Computed values

Co5PtS8 (F-43m), at 600 K by r2SCAN (remark: metallic, and in good metals electrons carry most of the heat; the lattice part leaves out scattering by electrons, so may be too high) → lattice contribution to the thermal conductivity 5.0 W/m-K, κL (isotopically pure) 5.0 W/m-K, κph with boundary scattering for 100 nm grains 3.3 W/m-K, thermal diffusivity α (lattice only) 1.9 mm²/s, volumetric heat capacity at constant volume 2.64 MJ/(m³ K), heat-capacity-weighted mean anharmonic linewidth relative to frequency (%) 1.5
Ba5P2O2 (Ima2), at a temperature of 300 K by r2SCAN+rVV10 → lattice contribution to the thermal conductivity 0.77 W/m-K, κL (isotopically pure) 0.77 W/m-K, κph with boundary scattering for 100 nm grains 0.69 W/m-K, thermal diffusivity α (lattice only) 0.60 mm²/s, volumetric heat capacity at constant volume 1.28 MJ/(m³ K), heat-capacity-weighted mean anharmonic linewidth relative to frequency (%) 7.3
Lu2Si2O7 (P4_32_12), at a temperature of 600 K by r2SCAN → lattice contribution to the thermal conductivity 3.4 W/m-K, κL (isotopically pure) 3.4 W/m-K, κph with boundary scattering for 100 nm grains 2.5 W/m-K, thermal diffusivity α (lattice only) 1.1 mm²/s, volumetric heat capacity at constant volume 3.13 MJ/(m³ K), heat-capacity-weighted mean anharmonic linewidth relative to frequency (%) 2.8
Cu2MgSiSe3S (Cm), at a temperature of 600 K by r2SCAN → lattice contribution to the thermal conductivity 2.1 W/m-K, κL (isotopically pure) 2.1 W/m-K, κph with boundary scattering for 100 nm grains 1.3 W/m-K, thermal diffusivity α (lattice only) 1.1 mm²/s, volumetric heat capacity at constant volume 1.92 MJ/(m³ K), heat-capacity-weighted mean anharmonic linewidth relative to frequency (%) 6.4
Ba2ZrTe2S2 (I4/mmm), at a temperature of 300 K by r2SCAN+rVV10 → lattice contribution to the thermal conductivity 3.0 W/m-K, κL (isotopically pure) 3.0 W/m-K, κph with boundary scattering for 100 nm grains 2.4 W/m-K, thermal diffusivity α (lattice only) 2.4 mm²/s, volumetric heat capacity at constant volume 1.26 MJ/(m³ K), heat-capacity-weighted mean anharmonic linewidth relative to frequency (%) 2.9
CuMgInTe3 (Cm), at 300 K by r2SCAN+rVV10 → lattice thermal conductivity along the a axis 5.7 W/m-K, κL,b 7.2 W/m-K, phonon thermal conductivity parallel to c 5.5 W/m-K
MgInCrO4 (P4_122), at a temperature of 300 K by r2SCAN+U → lattice contribution to the thermal conductivity 23 W/m-K, κL (isotopically pure) 23 W/m-K, κph with boundary scattering for 100 nm grains 7.3 W/m-K, thermal diffusivity α (lattice only) 8.4 mm²/s, volumetric heat capacity at constant volume 2.69 MJ/(m³ K), heat-capacity-weighted mean anharmonic linewidth relative to frequency (%) 0.77
CrF3 (R-3c), at 600 K by r2SCAN+U → lattice thermal conductivity along the a axis 7.5 W/m-K, κL,b 7.5 W/m-K, phonon thermal conductivity parallel to c 12 W/m-K
ScGa7N8 (Cm), at 300 K by r2SCAN → lattice thermal conductivity along the a axis 86 W/m-K, κL,b 92 W/m-K, phonon thermal conductivity parallel to c 90 W/m-K
Co5B16 (Pmma), at 300 K by r2SCAN (remark: metallic, and in good metals electrons carry most of the heat; the lattice part leaves out scattering by electrons, so may be too high) → lattice contribution to the thermal conductivity 15 W/m-K, κL (isotopically pure) 16 W/m-K, κph with boundary scattering for 100 nm grains 9.1 W/m-K, thermal diffusivity α (lattice only) 4.4 mm²/s, volumetric heat capacity at constant volume 3.44 MJ/(m³ K), heat-capacity-weighted mean anharmonic linewidth relative to frequency (%) 0.85
Rb2Pt3S4 (Fmmm), at 300 K by r2SCAN+rVV10 → lattice contribution to the thermal conductivity 2.5 W/m-K, κL (isotopically pure) 2.5 W/m-K, κph with boundary scattering for 100 nm grains 2.0 W/m-K, thermal diffusivity α (lattice only) 1.6 mm²/s, volumetric heat capacity at constant volume 1.57 MJ/(m³ K), heat-capacity-weighted mean anharmonic linewidth relative to frequency (%) 1.5
GaTaO4 (Cmmm), at 300 K by r2SCAN → lattice thermal conductivity along the a axis 14 W/m-K, κL,b 6.9 W/m-K, phonon thermal conductivity parallel to c 23 W/m-K